Calculated properties

## TaNi6In (space group P4/mmm)
r2SCAN+rVV10 results
mass per unit volume: 11.09 g/cm3
energy relative to competing phases: -16 meV atom⁻¹
E_coh: 5.27 eV per atom
total DOS at the Fermi energy: 0.12 per eV per atom

## V6O13 (space group C2/m)
r2SCAN+U results
mass per unit volume: 3.92 g/cm3
energy relative to competing phases: -2 meV atom⁻¹
total DOS at the Fermi energy: 0.10 per eV per atom
lab value: density = 3.9 g/cm³ (monoclinic)

## Y4ZnSi3 (space group Pmm2)
r2SCAN results
mass per unit volume: 4.70 g/cm3
energy relative to competing phases: 4 meV atom⁻¹
E_coh: 4.79 eV per atom
total DOS at the Fermi energy: 0.43 per eV per atom

## W4Re (space group I4/mmm)
PBEsol results
mass per unit volume: 19.78 g/cm3
energy relative to competing phases: 50 meV atom⁻¹
total DOS at the Fermi energy: 0.73 per eV per atom

## amorphous Si19.6Mg11.9B6.9O61.5
r2SCAN+rVV10 results
remark: a learned potential made the glass
mass density ρm: 2.527 g/cm3
Young's modulus E: 73.663 GPa
average number of nearest neighbors per cation: 4.052
average nearest-neighbor bond length: 1.734 Å
energy of formation from the elements: -2.893 eV per atom

## SrGd2O4 (space group Pnma)
r2SCAN+rVV10 results
mass per unit volume: 7.42 g/cm3
energy relative to competing phases: -12 meV atom⁻¹
E_coh: 6.71 eV per atom

## TiO(CO3) (space group P2_12_12_1)
r2SCAN+rVV10 results
mass per unit volume: 3.05 g/cm3
energy relative to competing phases: 59 meV atom⁻¹
E_coh: 6.33 eV per atom

## InAlSn3N4 (space group R3m)
r2SCAN+rVV10 results
mass per unit volume: 6.49 g/cm3
energy relative to competing phases: 120 meV atom⁻¹
E_coh: 4.29 eV per atom
total DOS at the Fermi energy: 0.11 per eV per atom

## Fe6Ga (space group R-3m)
r2SCAN+rVV10 results
mass per unit volume: 8.14 g/cm3
energy relative to competing phases: 5 meV atom⁻¹
E_coh: 4.73 eV per atom
total DOS at the Fermi energy: 0.42 per eV per atom

## amorphous B41Al40Si19 oxide
r2SCAN+rVV10 results
remark: a learned potential made the glass
mass density ρm: 2.472 g/cm3
Young's modulus E: 83.233 GPa
average number of nearest neighbors per cation: 3.806
average nearest-neighbor bond length: 1.623 Å
energy of formation from the elements: -2.860 eV per atom

## DyCuO3 (space group Pnma)
r2SCAN+U results
mass per unit volume: 8.48 g/cm3
energy relative to competing phases: 57 meV atom⁻¹

## Tl2Nb4O11 (space group C2/c)
r2SCAN+rVV10 results
mass per unit volume: 7.37 g/cm3
energy relative to competing phases: -12 meV atom⁻¹
E_coh: 6.33 eV per atom

## PdAu6 (space group R-3m)
r2SCAN results
mass per unit volume: 17.74 g/cm3
energy relative to competing phases: 25 meV atom⁻¹
E_coh: 3.55 eV per atom
total DOS at the Fermi energy: 0.28 per eV per atom

## La4Sb3 (space group I4/mmm)
PBEsol results
mass per unit volume: 6.64 g/cm3
total DOS at the Fermi energy: 0.72 per eV per atom

## tetragonal perovskite PbVO3
r2SCAN+U results
mass per unit volume: 7.42 g/cm3
energy relative to competing phases: 15 meV atom⁻¹

## BaThV2O8 (space group I-4m2)
r2SCAN results
mass per unit volume: 5.28 g/cm3
energy relative to competing phases: 39 meV atom⁻¹
E_coh: 6.49 eV per atom

## MgB4 (space group Pnma)
r2SCAN results
mass per unit volume: 2.53 g/cm3
energy relative to competing phases: -7 meV atom⁻¹
E_coh: 5.47 eV per atom
lab value: density = 2.495 g/cm³ (pycnometry)

## amorphous Hf20.8Lu12.2Al2.9O64.2
r2SCAN+rVV10 results
remark: a learned potential made the glass
mass density ρm: 9.016 g/cm3
Young's modulus E: 136.765 GPa
average number of nearest neighbors per cation: 6.199
average nearest-neighbor bond length: 2.137 Å
energy of formation from the elements: -3.703 eV per atom

## BeAl2C2 (space group P-3m1)
r2SCAN results
mass per unit volume: 2.93 g/cm3
E_coh: 5.06 eV per atom

## YVSe4 (space group I4_1/a)
HSE06 results
mass per unit volume: 5.060 g/cm3
avg. NN distance rNN: 2.386 Å
cell length a: 6.380 Å
c: 14.70 Å
first-shell ⟨d⟩ at the Se site: 2.275 Å

## amorphous Al16.5Y8.6Hf7.1Ti5.3O62.5
r2SCAN+rVV10 results
remark: a learned potential made the glass
dens.: 5.15 g/cm3

## Co6IrPd (space group Fm-3m)
r2SCAN results
mass per unit volume: 11.24 g/cm3
E_coh: 4.93 eV per atom
total DOS at the Fermi energy: 0.68 per eV per atom

## Cu2Mg3(AsO4)3 (space group C2/c)
r2SCAN+rVV10 results
mass per unit volume: 4.36 g/cm3
energy relative to competing phases: -17 meV atom⁻¹
E_coh: 4.73 eV per atom

## SnMo3SiN5 (space group P2/m)
r2SCAN+rVV10 results
mass per unit volume: 6.84 g/cm3
energy relative to competing phases: 68 meV atom⁻¹
E_coh: 5.73 eV per atom
total DOS at the Fermi energy: 0.20 per eV per atom

## amorphous Si47Mg31Y22 oxide
a learned potential results
ρ_mass: 3.264 g/cm3
atom density: 77.364 atoms/nm³
coordination number averaged over all cations: 4.853

## Y3RuCu2 (space group P4/mmm)
r2SCAN results
mass per unit volume: 6.71 g/cm3
energy relative to competing phases: 6 meV atom⁻¹
E_coh: 4.69 eV per atom
total DOS at the Fermi energy: 0.57 per eV per atom

## Rh4In3Ga (space group Im-3m)
r2SCAN+rVV10 results
mass per unit volume: 10.99 g/cm3
energy relative to competing phases: 51 meV atom⁻¹
E_coh: 4.82 eV per atom
total DOS at the Fermi energy: 0.56 per eV per atom

## Nd2Zn2In3 (space group Cmcm)
r2SCAN results
mass per unit volume: 7.42 g/cm3
energy relative to competing phases: 36 meV atom⁻¹
total DOS at the Fermi energy: 0.29 per eV per atom

## C4H4N6Te5 (space group P2_1/c)
HSE06+D3 results
mass per unit volume: 3.435 g/cm3
avg. NN distance rNN: 1.517 Å
cell length a: 9.366 Å
unit-cell parameter b: 15.85 Å
c: 11.82 Å
interaxial angle β in the conventional cell: 121.4 deg

## GeN (space group P2_1/m)
r2SCAN results
mass per unit volume: 5.30 g/cm3
energy relative to competing phases: 64 meV atom⁻¹
total DOS at the Fermi energy: 0.03 per eV per atom

## Cd3ZnSe4 (space group P-43m)
r2SCAN results
mass per unit volume: 5.49 g/cm3
energy relative to competing phases: 9 meV atom⁻¹
E_coh: 2.63 eV per atom

## amorphous zirconium-titanium-boron (52 at.% Zr, 21 at.% Ti and 27 at.% B)
r2SCAN results
remark: a learned potential made the glass
mass density ρm: 5.801 g/cm3
average number of nearest neighbors per atom: 11.547
average nearest-neighbor bond length: 2.882 Å
energy of formation from the elements: -0.175 eV per atom